When a fluorine dopant on an oxygen site in triclinic Sr₂BiV₃O₁₁ [P-1] (2i site at (0.08, 0.26, 0.97), under the growth conditions most favorable for the defect) is calculated with r2SCAN with HSE06 band edges, the ΔHf (EF = E_VBM + Eg/2) is 0.26 eV.
When interstitial P in GaAl4P5 [Imm2] (in the growth that favours it most) is calculated with r2SCAN with HSE06 band edges, the ΔHf (EF = E_VBM + Eg/2) is 3.51 eV.
When a sulfur-on-indium antisite defect in monoclinic Bi₃In₅S₁₂ [C2/m] (under growth conditions most conducive to the defect, on the 2a site at (0, 0, 0)) is calculated with r2SCAN with HSE06 band edges, the ΔHf (EF = E_VBM + Eg/2) is 1.25 eV.
When a nitrogen dopant on a selenium site in orthorhombic silicon diselenide (defect formation energy minimized over growth conditions) is calculated with r2SCAN+rVV10 with HSE06 band edges (remark: further charges may be stable), the ΔHf (EF = E_VBM + Eg/2) is 2.32 eV.